compound & symmetry & method & remark & electronic thermal conductivity by Wiedemann Franz at 300 K [W/(m K)] & bulk over shear modulus & longitudinal sound speed [km/s] & transverse sound speed [km/s] & mean sound speed [km/s] & Debye temperature [K] & minimum lattice thermal conductivity [W/(m K)] \\
\hline
Ag$_{3}$Sn & Pm$\bar{3}$m, #221 & r2SCAN & metallic, and in good metals electrons carry most of the heat & 90 & 3.87 & 3.49 & 1.53 & 1.73 & 193 & 0.51 \\